Calculated properties

[r2SCAN] MgNiSi3 [Cmmm, #65]: Ni 3d partial density of states at the Fermi level per eV per Ni atom = 0.24, Si 3p partial density of states at the Fermi level per eV per Si atom = 0.22
[r2SCAN] Sc6Ge2SbTe3 [C2/m]: Te 5p partial density of states at the Fermi level per eV per Te atom = 0.042
[r2SCAN] Mg6Ag2Al [Immm, #71]: Ag 4d partial density of states at the Fermi level per eV per Ag atom = 0.027, Al 3p partial density of states at the Fermi level per eV per Al atom = 0.48
[r2SCAN] Sc5CoNi2In2 [P4/mbm, #127]: Sc 3d partial density of states at the Fermi level per eV per Sc atom = 0.69, Co 3d partial density of states at the Fermi level per eV per Co atom = 0.42, Ni 3d partial density of states at the Fermi level per eV per Ni atom = 0.18, In 5s partial density of states at the Fermi level per eV per In atom = 0.038, In 5p partial density of states at the Fermi level per eV per In atom = 0.32
[r2SCAN] Ca2CuAu4Ga3 [P-4m2, #115]: Ca 3d partial density of states at the Fermi level per eV per Ca atom = 0.38, Cu 3d partial density of states at the Fermi level per eV per Cu atom = 0.10, Au 5d partial density of states at the Fermi level per eV per Au atom = 0.10, Ga 4s partial density of states at the Fermi level per eV per Ga atom = 0.069, Ga 4p partial density of states at the Fermi level per eV per Ga atom = 0.64
[r2SCAN] Nb4VW3 [Pmmn, #59]: Nb 4d partial density of states at the Fermi level per eV per Nb atom = 0.75, V 3d partial density of states at the Fermi level per eV per V atom = 1.32, W 5d partial density of states at the Fermi level per eV per W atom = 0.55
[r2SCAN] CaCd2 [Imma]: Ca 3d partial density of states at the Fermi level per eV per Ca atom = 0.69, Cd 4d partial density of states at the Fermi level per eV per Cd atom = 0.005
[r2SCAN] Ag3Zn4 [I4/mmm, #139]: Ag 4d partial density of states at the Fermi level per eV per Ag atom = 0.036, Zn 3d partial density of states at the Fermi level per eV per Zn atom = 0.005
[r2SCAN+rVV10] Y3InSe2 [Immm, #71]: Y 4d partial density of states at the Fermi level per eV per Y atom = 0.29, In 5s partial density of states at the Fermi level per eV per In atom = 0.003, In 5p partial density of states at the Fermi level per eV per In atom = 0.20, Se 4p partial density of states at the Fermi level per eV per Se atom = 0.034
[r2SCAN+rVV10] CuNb4Te2Se6 [C2/m, #12]: Cu 3d partial density of states at the Fermi level per eV per Cu atom = 0.35, Nb 4d partial density of states at the Fermi level per eV per Nb atom = 0.92, Te 5s partial density of states at the Fermi level per eV per Te atom = 0.010, Te 5p partial density of states at the Fermi level per eV per Te atom = 0.24, Se 4p partial density of states at the Fermi level per eV per Se atom = 0.18
[r2SCAN] SrRh4Ge6 [I-42m, #121]: Sr 4d partial density of states at the Fermi level per eV per Sr atom = 0.13, Rh 4d partial density of states at the Fermi level per eV per Rh atom = 0.22, Ge 4s partial density of states at the Fermi level per eV per Ge atom = 0.017, Ge 4p partial density of states at the Fermi level per eV per Ge atom = 0.17
[r2SCAN] ZrNi2B2 [I4/mmm, #139]: Zr 4d partial density of states at the Fermi level per eV per Zr atom = 0.60, Ni 3d partial density of states at the Fermi level per eV per Ni atom = 0.72, B 2p partial density of states at the Fermi level per eV per B atom = 0.28
[r2SCAN] B2 LaZn: La 5d partial density of states at the Fermi level per eV per La atom = 1.49, La 4f partial density of states at the Fermi level per eV per La atom = 0.14, Zn 3d partial density of states at the Fermi level per eV per Zn atom = 0.019
[r2SCAN] Ag5Zn6Al [C2/m, #12]: Ag 4d partial density of states at the Fermi level per eV per Ag atom = 0.036, Zn 3d partial density of states at the Fermi level per eV per Zn atom = 0.006, Al 3p partial density of states at the Fermi level per eV per Al atom = 0.40
[r2SCAN] Y3Ir8In [R3m, #160]: Y 4d partial density of states at the Fermi level per eV per Y atom = 0.45, Ir 5d partial density of states at the Fermi level per eV per Ir atom = 1.11, In 5s partial density of states at the Fermi level per eV per In atom = 0.35, In 5p partial density of states at the Fermi level per eV per In atom = 0.16
[r2SCAN+rVV10] FrAm2Cl8 [C2/m, #12]: Am 6d partial density of states at the Fermi level per eV per Am atom = 0.017, Am 5f partial density of states at the Fermi level per eV per Am atom = 2.17, Cl 3p partial density of states at the Fermi level per eV per Cl atom = 0.32
[r2SCAN] Ca2Pt2AlSn3 [Cm, #8]: Ca 3d partial density of states at the Fermi level per eV per Ca atom = 0.23, Pt 5d partial density of states at the Fermi level per eV per Pt atom = 0.15, Al 3p partial density of states at the Fermi level per eV per Al atom = 0.21, Sn 5s partial density of states at the Fermi level per eV per Sn atom = 0.062, Sn 5p partial density of states at the Fermi level per eV per Sn atom = 0.26
[r2SCAN] Ba4SrSb3O12 [Im-3m, #229]: Ba 5d partial density of states at the Fermi level per eV per Ba atom = 0.003, Sr 4d partial density of states at the Fermi level per eV per Sr atom = 0.052, Sb 5s partial density of states at the Fermi level per eV per Sb atom = 0.27, Sb 5p partial density of states at the Fermi level per eV per Sb atom = 0.042, O 2p partial density of states at the Fermi level per eV per O atom = 0.080
[r2SCAN] Ta2VPt [Ama2, #40]: Ta 5d partial density of states at the Fermi level per eV per Ta atom = 0.68, V 3d partial density of states at the Fermi level per eV per V atom = 1.23, Pt 5d partial density of states at the Fermi level per eV per Pt atom = 0.34
[r2SCAN] Sr6Au3Zn [P21/m]: Sr 4d partial density of states at the Fermi level per eV per Sr atom = 0.69, Au 5d partial density of states at the Fermi level per eV per Au atom = 0.033, Zn 3d partial density of states at the Fermi level per eV per Zn atom = 0.005
[r2SCAN] Pd6Al2Ge [P42/mnm, #136]: Pd 4d partial density of states at the Fermi level per eV per Pd atom = 0.30, Al 3p partial density of states at the Fermi level per eV per Al atom = 0.38, Ge 4s partial density of states at the Fermi level per eV per Ge atom = 0.13, Ge 4p partial density of states at the Fermi level per eV per Ge atom = 0.41
[r2SCAN] Zr5AlSb2 [I4/mcm, #140]: Zr 4d partial density of states at the Fermi level per eV per Zr atom = 0.72, Al 3p partial density of states at the Fermi level per eV per Al atom = 0.12, Sb 5s partial density of states at the Fermi level per eV per Sb atom = 0.008, Sb 5p partial density of states at the Fermi level per eV per Sb atom = 0.074
[r2SCAN] TiNi2Pd6 [C2/m, #12]: Ti 3d partial density of states at the Fermi level per eV per Ti atom = 0.53, Ni 3d partial density of states at the Fermi level per eV per Ni atom = 1.51, Pd 4d partial density of states at the Fermi level per eV per Pd atom = 0.48
[r2SCAN] Er3Cu4Sn4 [C2/m]: Er 5d partial density of states at the Fermi level per eV per Er atom = 0.36, Cu 3d partial density of states at the Fermi level per eV per Cu atom = 0.066, Sn 5s partial density of states at the Fermi level per eV per Sn atom = 0.012, Sn 5p partial density of states at the Fermi level per eV per Sn atom = 0.17